Simulation summary

Within r2SCAN, with independent particles, MoNiB2 (Pnma) is found to have a k (film, λ = 193 nm) of 2.11, a Re(ñ) of the film at 193 nm of 2.15 and a layer thickness d (OD = 3, λ = 193 nm) of 50 nm.